Simulation summary

[SevenNet-0 (machine-learned potential)] SrFe2Se4 (I4/m): unit cell volume (14 atoms) = 332.0 Å³
[EAM (force field)] fluorite-type Al2Cu (#225): cell volume (Z = 4) = 182.1 Å³, volume per atom = 15.17 Å³